First-principles data

Task: estimate the PET-OMat-S (machine-learned potential) result for NbTiGe₂ (P2/m, No. 10).
Answer: cell volume (Z = 1) 66.94 Å³ and volume per atom 16.73 Å³

Q: What does r²SCAN give for RuTeSe (P2₁3, No. 198)?
A: The unit cell volume is 240.0 Å³ and the number of atoms in the cell is 12.

Q: What does r²SCAN give for Li2GaAlTe4 (I-4)?
A: The conventional cell volume is 481.8 Å³ and the number of formula units Z is 2.

Task: estimate the GGA-PBE result for ScAlO3 (P4/mbm).
Answer: volume of the conventional unit cell (Z = 2) 96.29 Å³